First-principles data

PBE+D3(BJ) predicts that BiSbTe3 (space group No. 10) has a cell volume V of 329.6 Å³ and a number of formula units Z of 2.
DFT-r2SCAN predicts that Cu2ZnSnSeTe3 (space group No. 40) has a volume of the unit cell (Z = 4) of 873.1 Å³.
rVV10 predicts that beta-KrF2 has a volume of the unit cell (Z = 2) of 118.5 Å³.
rVV10 gives C14H12CoN2O10 (space group No. 2) a cell volume of 364.2 Å³, a number of atoms in the cell of 39 and a volume per atom of 9.337 Å³.
r²SCAN+D3(BJ) predicts that 3R delafossite YCuO2 has a unit cell volume (hexagonal axes, Z = 3) of 182.0 Å³.
DFT-PBEsol predicts that Sr4ZnS5 (space group I4/mmm) has a volume of the conventional unit cell (20 atoms) of 495.7 Å³.
DFT-HSE06 predicts that V3Ru (space group No. 63) has a unit cell volume of 207.0 Å³ and a number of atoms in the cell of 16.
DFT-r2SCAN gives TiVSi4 (space group No. 22) a unit cell volume of 316.8 Å³, a number of atoms in the cell of 24 and a volume per atom of 13.20 Å³.